Simulation summary

formula & space group & theory & result \\
\hline
La3O4F & R-3m, no. 166 & r2SCAN meta-GGA & conventional cell volume (hexagonal axes, Z = 3) 474.2 Å³ \\
Cs3LiCuCl5 & Pnma, no. 62 & r2SCAN+rVV10 & cell volume V 1238 Å³; number of formula units Z 4 \\
TiMo & R-3m, no. 166 & DFT (PBE) & unit cell volume (hexagonal axes) 97.68 Å³; number of atoms in the cell 6 \\
HfTiAl & P6_3/mmc, no. 194 & r2SCAN meta-GGA & volume of the conventional unit cell (Z = 2) 109.2 Å³; volume per atom 18.21 Å³ \\
RuCo & Cmmm, no. 65 & DFT-LDA & volume of the conventional unit cell (Z = 2) 47.99 Å³ \\
B1 AlAs & - & r2SCAN meta-GGA & unit cell volume (Z = 4) 146.2 Å³ \\
P2Ir2O7 & Fd-3m, no. 227 & DFT (PBEsol) & unit cell volume (88 atoms) 917.9 Å³ \\
Mg2Pt4AlGa3 & C2/c & PET-OMAD-S (machine-learned potential) & unit cell volume 662.5 Å³; number of formula units Z 4 \\
KSiF5·H2O & Cmme, no. 67 & r2SCAN+rVV10 & unit cell volume (40 atoms) 456.4 Å³; volume per atom 11.41 Å³ \\
Mo2V2Se3Te5 & Pm, no. 6 & PBE+D3(BJ) & cell volume V 261.8 Å³; number of formula units Z 1 \\
Pb6Zn4Se4TeS5 & Pm & r2SCAN meta-GGA & unit cell volume 527.8 Å³; number of atoms in the cell 20 \\
CaSrSn2Se6 & Fm-3m, no. 225 & SevenNet-l3i5 (machine-learned potential) & unit cell volume 1177 Å³; number of formula units Z 4 \\
Pd4Pt4Si3Ge & I4mm & PET-OMat-S (machine-learned potential) & unit cell volume 373.4 Å³; number of formula units Z 2 \\
Pb5HgSTe5 & Cm, no. 8 & DFT (PBE) & unit cell volume 981.0 Å³; number of formula units Z 2; volume per atom 40.87 Å³ \\
CoPbF6 & R-3, no. 148 & DFT (PBEsol) & unit cell volume (hexagonal axes, 24 atoms) 366.3 Å³ \\
Zr3S4Se2 & C2/m, no. 12 & rVV10 & unit cell volume (Z = 2) 436.2 Å³; volume per atom 24.23 Å³ \\